First-principles data

| Crystal | Symmetry | Case | observed | Functional | Remark | Result |
|---|---|---|---|---|---|---|
| Au₄Cu₃Zn | I4/mmm, no. 139 | - | - | r2SCAN | - | first-neighbor distance r(Cu–Au) 2.68 angstrom; first-neighbor distance r(Au–Zn) 2.71 angstrom |
| La3BeScS7 | P63 | at 300 K | - | r2SCAN | - | lattice thermal conductivity κL of an individual 100 nm crystallite along the a axis 1.2 W/m-K; κL along b in a single 100 nm grain 1.2 W/m-K; intragranular κ_lat along the c axis (grain size 100 nm) 2.3 W/m-K |
| In₃NpSc₂Se₆ | C2/m, no. 12 | - | - | r²SCAN+rVV10 | - | number of electrons in occupied 3d states per Sc atom 1.6; number of electrons in occupied 5s states per In atom 1.8; occupied In 5s band center relative to the valence band maximum -3.80 eV; number of electrons in occupied 5p states per In atom 1.0; number of electrons in occupied 6d states per Np atom 2.0; number of electrons in occupied 5f states per Np atom 4.2 |
| Cu₄Sb₄Sr₃ | Immm, no. 71 | - | - | r2SCAN | - | average atomic basin volume of strontium from Bader analysis 18.8 Å^3; average atomic basin volume of copper from Bader analysis 16.9 Å^3; average atomic basin volume of antimony from Bader analysis 33.1 Å^3 |
| Na2PdS2 | Cmc21 | - | - | r2SCAN | - | first-neighbor distance r(Pd–S) 2.36 angstrom; first-neighbor distance r(Na–S) 2.81 angstrom |
| S₅SnSr₂ | P2₁2₁2, no. 18 | - | S5SnSr2 (orthorhombic): density = 3.88 g/cm³ (directly measured, not X-ray) | r2SCAN | - | E_hull 10 meV atom⁻¹; crystal binding energy relative to isolated atoms 4.15 eV per atom; density 3.95 g cm⁻³; formation energy with SOC -1.448 eV per atom |
| ordered MgZr₀.₅Ti₀.₅ | P4mm, no. 99 | - | - | HSE06 | - | electronic density of states near the Fermi level (within about 0.2 eV) 0.357 states/eV per atom; mean Fermi speed 4.682 10⁵ m/s |
| Cl₆KPuZn | P3̄1c, no. 163 | - | - | r²SCAN+rVV10 shifted to the HSE06 gap | - | index of refraction at 589 nm for light polarized perpendicular to the c-axis 1.69; refractive index along the c axis at 589 nm 1.65 |
| TaON | C2/m | interstitial Ta | - | r²SCAN with HSE06 band edges | further charges may be stable | (+5/+3) defect level above the top of the valence band 2.38 eV; (+5/+3) defect level below the bottom of the conduction band 0.99 eV; (+3/+2) defect level above the top of the valence band 2.92 eV; (+2/+1) defect level above the top of the valence band 2.99 eV; (+2/+1) defect level below the bottom of the conduction band 0.38 eV |
| Ag₂GeK₂Se₄ | Fddd, no. 70 | neutral V_Se defect | - | r²SCAN+rVV10 | - | net moment change per monovacancy (ΔM_vac) 0.00 Bohr magnetons |
| GeRb₂S₄Zn | Fddd, no. 70 | - | - | r²SCAN+rVV10 | - | rubidium electric field gradient (Vzz) -2.91 ×10²¹ V/m²; electric field gradient asymmetry η at the rubidium nucleus 0.84; magnitude of CQ(Rb) 9.39 MHz; highest Rb NQR frequency 5.22 MHz; zinc electric field gradient (Vzz) -1.40 ×10²¹ V/m²; electric field gradient asymmetry η at the zinc nucleus 0.25 |
| CsI₄Tl | P2₁/c, no. 14 | - | - | r²SCAN+rVV10 | - | electron band mass 0.75 m_e |
| WSe₂/BiTeI heterobilayer | - | - | - | r²SCAN+rVV10 | - | Eb 13.4 meV Å⁻²; separation between the two sheets 3.63 angstrom; interface dipole (ID) -0.0139 eV |
| amorphous Ni–N (83 at.% Ni and 17 at.% N) | - | - | - | r2SCAN | a learned potential made the glass; some cells are partly ordered | density 8.20 g cm⁻³ |
| chalcopyrite copper gallium ditelluride | - | - | band gap = 1.24 eV (300 K, p-type) | PBEsol+U | - | computed band gap 0.58 eV |
| LaMnRbS₃ | Cmcm, no. 63 | - | - | r²SCAN+rVV10 | - | rubidium electric field gradient (Vzz) -0.51 ×10²¹ V/m²; electric field gradient asymmetry η at the rubidium nucleus 0.07; magnitude of CQ(Rb) 1.66 MHz; highest Rb NQR frequency 0.829 MHz; lanthanum electric field gradient (Vzz) 9.86 ×10²¹ V/m²; electric field gradient asymmetry η at the lanthanum nucleus 0.24 |